## Ga7Pt2Y3 [Cmmm]
DFT (r2SCAN) results
electronic density of states N(EF) with SO coupling: 0.36 per eV per atom

## Co4Fe [I4/mmm]
DFT (r2SCAN) results
plasma frequency: 7.38 eV
Fermi velocity vF (rms): 5.46 ×10⁵ m/s
bulk resistivity × electron mean free path: 6.62 ×10⁻¹⁶ Ω m²
minimum plasma frequency: 7.20 eV
maximum Drude plasma frequency: 7.47 eV
product of resistivity and electron mean free path along the most favourable axis: 5.98 ×10⁻¹⁶ Ω m²